{"formula": "(111) zirconium diphosphide surface", "sg": "Pnma", "xc": "r2SCAN", "workfunction [eV]": 4.27}
{"formula": "Ba₂Sr₂Bi₂O", "sg": "I4/mmm", "xc": "r2SCAN+rVV10", "m_h (∥ ab) [mₑ]": 0.19, "m_h* (∥ c) [mₑ]": 4.1}
{"formula": "Hf₃NbCN₃", "sg": "Immm", "case": "on the lattice of Hf3ZrCN3", "xc": "HSE06", "density of states within about 0.2 eV of the Fermi energy [states/eV per atom]": 0.245}
{"formula": "SrNi₂Cu₃", "sg": "P6/mmm", "xc": "r2SCAN", "imaginary part of the interband dielectric function at 3 eV": 12, "imaginary part of the interband dielectric function at 5 eV": 4.2}
{"formula": "In₂AlF₅", "sg": "C2/c", "xc": "r2SCAN+rVV10", "C44 [GPa]": 10.3, "C55 [GPa]": 14.7, "C66 [GPa]": 32.2, "C15 [GPa]": 1.5, "C25 [GPa]": -3.0, "C35 [GPa]": -0.8}
{"formula": "Rb₂Ga₂As₂O", "sg": "C2/m", "xc": "MACE-MPA-0 (machine-learned potential)", "volume per atom [Å³/atom]": 25.3}
{"formula": "AlₓGa₁₋ₓP (x = 0.246)", "sg": "F4̄3m", "case": "randomly mixed alloy", "xc": "r2SCAN", "mean Al–P NN distance [Å]": 2.37, "mean Ga–P NN distance [Å]": 2.36}
{"formula": "(110) La₂Ni₃ surface", "sg": "Cmce", "case": "6.6 Å film", "xc": "PBEsol", "density of states within about 0.2 eV of the Fermi energy [states/eV per atom]": 0.654}
{"formula": "ScSb₃Se₃Te₃", "sg": "Pm", "xc": "BEEF-vdW", "volume per atom [Å³/atom]": 31.9}
{"formula": "Mg2CdHgSe4", "sg": "I-42m", "case": "Au substituting for Hg, 1 in 4", "xc": "SevenNet-l3i5 (machine-learned potential)", "ΔE_sub [eV]": 0.84}
{"formula": "Mn4GaAl5", "sg": "C2/m", "case": "(100) surface, 17.7 Å film", "xc": "r2SCAN", "surface energy σ [J/m2]": 1.70}
{"formula": "KMnBi", "sg": "P4/nmm", "case": "at 300 K", "xc": "r2SCAN+rVV10", "phonon thermal conductivity along the a axis [W/m-K]": 3.4, "lattice thermal conductivity along the b axis [W/m-K]": 3.4, "lattice thermal conductivity κ_l in the c direction [W/m-K]": 1.4}
{"formula": "MoPAs", "sg": "Cmc2₁", "case": "-1.5% biaxial strain in the (001) plane", "xc": "r2SCAN", "density of states within about 0.2 eV of the Fermi energy [states/eV per atom]": 0.150, "strain energy [meV/atom]": 7.749, "direction-averaged in-plane stress σ_ip (positive for tension) [GPa]": -5.336}
{"formula": "TeO₃ (101̄1)/rhombohedral Ga₂O₃ (101̄1) heterointerface, fit 3", "xc": "r2SCAN+rVV10 with HSE06 band edges", "VBM of TeO₃ relative to Ga₂O₃ [eV]": -0.659, "CBM of TeO₃ relative to Ga₂O₃ [eV]": -2.15}
{"formula": "ZrSiSe (001)/MgGeO₃ (110) stack", "xc": "r2SCAN+rVV10", "smallest cross-interface atomic separation [Å]": 2.96, "interface dipole [eV]": 0.09}
{"formula": "RhIr2Ga8", "sg": "C2/m", "xc": "r2SCAN", "⟨ε_2^inter⟩ (800–2500 nm)": 36}